Calculated properties

2H-SnS2 in P-3m1, O on S's site, in the growth that favours it most | r2SCAN+rVV10 with HSE06 band edges (remark: further charges may be stable) | formation energy with Fermi level in mid gap: 0.70 eV